Calculated properties

* tetraindium tritelluride (In4Te3) (Pnnm, orthorhombic): r²SCAN+rVV10 K_0 31 GPa
* Ti3FeAs2 (P-4m2, tetragonal): DFT (r2SCAN) plasma frequency ω_p 2.11 eV, rms Fermi velocity ⟨v_F²⟩^(1/2) 1.94 ×10⁵ m/s, resistivity–mean free path product (ρλ) 23.6 ×10⁻¹⁶ Ω m², lowest free-carrier plasma energy 1.94 eV, maximum plasma energy ħω_p 2.19 eV, ρλ along the most favorable axis 21.9 ×10⁻¹⁶ Ω m²
* Cs4CdSb2 (R-3m, rhombohedral): r²SCAN+rVV10 E_form -0.57 eV per atom
* La2RhPd (C2/m, monoclinic): DFT (r2SCAN) unscreened Drude plasma frequency ħω_p 4.15 eV, lowest of the three principal unscreened plasma energies 3.76 eV, lowest volume plasmon energy E_p 10.58 eV, solar absorptance of an opaque sample 46 %, visible light transmittance of a 10 nm film 21 %, width of the hyperbolic region 0.00 eV
* V3Rh4Cu (Pmma, orthorhombic): DFT (r2SCAN) E_form -0.35 eV per atom
* CuVO3 (Im-3, cubic): MACE-MPA-0 (machine-learned potential) atomic volume 10.0 A^3/atom
* C16H13FN2O6 (P2_1, monoclinic): r²SCAN+rVV10 energy above the hull (EAH) 296 meV per atom, energy of cohesion 5.11 eV per atom, calculated density 1.64 g/cc
* Bi2Sn4Se7 (C2/m, monoclinic): r²SCAN+rVV10 (remark: without LO-TO splitting) top zone-centre optical mode 155 1/cm
* LiNpCl5 (C2/c, monoclinic): r²SCAN+rVV10 electron density-of-states effective mass 9.2 m₀, conduction band effective density of states N_c at 300 K 7e+20 cm⁻³, energy difference from the first conduction band to the next with the same spin 0.07 eV, exchange splitting between the conduction band minima of the two spin channels 0.70 eV, hole mass 9.3 m₀, m*_DOS,h 4.2 m₀
* Co2AlSi2 (P-3m1), Sn substituting for Si, 1 in 18: DFT-PBEsol DOS near E_F (about ±0.4 eV) 0.342 states/eV per atom
* Li2GeVO5 (P4/nmm, tetragonal): hybrid DFT (HSE06) high-frequency dielectric constant ε_∞ 3.32, RI 1.82, optical birefringence 0.072, normal-incidence reflectance below the band gap 0.085, electronic polarisability 9.94 Å³ per formula unit
* Na2AgBi3ZrS8 (C2/m, monoclinic): DFT (r2SCAN) atomic volume 24.2 A^3/atom
* chalcopyrite lithium indium selenide (I-42d, tetragonal), holes in the valence band: r²SCAN with spin–orbit coupling thermoelectric power (TEP) at 900 K with doping of 1e+18 per cubic centimetre 713 μV/K, thermoelectric power (TEP) at 900 K with doping of 1e+19 per cubic centimetre 515 μV/K, thermoelectric power (TEP) at 900 K with doping of 1e+20 per cubic centimetre 321 μV/K, thermoelectric power (TEP) at 900 K with doping of 1e+21 per cubic centimetre 148 μV/K
* Sc5PdGa2 (I4/mcm, tetragonal): DFT (r2SCAN) unscreened Drude plasma frequency ħω_p 1.77 eV, lowest of the three principal unscreened plasma energies 1.54 eV, lowest volume plasmon energy E_p 13.67 eV, LSPR quality factor −ε′/ε″ (λ = 633 nm) 0.40, solar absorptance of an opaque sample 43 %, visible light transmittance of a 10 nm film 39 %
* BaSrAu2Sb2 (P-3m1, trigonal): r²SCAN+rVV10 calculated fundamental gap including spin–orbit effects 0.00 eV
* Ta2BP (P63/mmc): DFT (r2SCAN) minimum Ta–B interatomic distance 2.28 Å, minimum Ta–P interatomic distance 2.56 Å
* KPbPmBr6 (P-31c): r²SCAN+rVV10 (remark: 4f levels left out) energy above the hull (EAH) 50 meV per atom, calculated density 4.28 g/cc, ΔH_f (incl. SOC) -1.699 eV per atom
* Sr2ZnPN (P2_1/m, monoclinic), electrons as charge carriers: r²SCAN with spin–orbit coupling (remark: The undoped crystal's own electrons and holes change the coefficient by 10 μV/K or more up to 10¹⁸ per cm³ at 900 K, and the second set's often at heavier doping and lower temperature too. Those values hang on the gap, and on giving electrons and holes the same relaxation time. r2SCAN usually makes a gap too narrow. HSE06 gives these bands a gap of 1.69 eV) (S²σ/τ)_max at T = 300 K 14 ×10¹⁰ W/(m K² s), (S²σ/τ)_max at T = 600 K 30 ×10¹⁰ W/(m K² s), (S²σ/τ)_max at T = 900 K 43 ×10¹⁰ W/(m K² s)
* La3Y2Bi3 (P6_3/mcm, hexagonal): r²SCAN+rVV10 density of states at the Fermi level 0.71 per eV per atom
* SrFe2(P2O7)2 (P-1), at 300 K: r²SCAN+U frequency ω at which the normalized cumulative κ_L of 100 nm grains reaches 50% 95 1/cm, frequency ω at which the normalized cumulative κ_L of 100 nm grains reaches 90% 288 1/cm
* TaCuAgAl (F-43m, cubic): MACE-MPA-0 (machine-learned potential) E_form 0.16 eV per atom
* Ba3CeSe7 (Imm2, orthorhombic): r²SCAN+rVV10 energy above the hull (EAH) 0.0 meV per atom, energy of cohesion 4.58 eV per atom, calculated density 5.39 g/cc
* LiVCoAl (F-43m, cubic), +2.4% biaxial strain in the (001) plane, other dimensions held: DFT (r2SCAN) lowest q = 0 optical phonon frequency ν_opt (minus sign if imaginary) 213.8 1/cm
* BaCaMgAs2 (Cmc2_1, orthorhombic): r²SCAN and r²SCAN+rVV10 (remark: signs depend on the cell's orientation) r33 3.65 pm/V, r23 -1.03 pm/V, r42 -1.01 pm/V, r13 -0.52 pm/V, r51 0.24 pm/V